First-principles data

Sr4Sn5Ge2 (P2/m) / r²SCAN / bare plasma frequency ωpl 3.19 eV / Fermi velocity vF (rms) 5.24 ×10⁵ m/s / resistivity–mean free path product (ρλ) 26.9 ×10⁻¹⁶ Ω m² / smallest principal plasma frequency 3.00 eV / largest principal plasma frequency 3.48 eV / product of resistivity and electron mean free path along the most favourable axis 25.0 ×10⁻¹⁶ Ω m²
Sr2CaV2O8 (R-3m), electron transport / HSE06+SOC / S (300 K, doping 1e+18 cm⁻³) -675 μV K⁻¹ / S (300 K, doping 1e+19 cm⁻³) -477 μV K⁻¹ / S (300 K, doping 1e+20 cm⁻³) -282 μV K⁻¹ / S (300 K, doping 1e+21 cm⁻³) -109 μV K⁻¹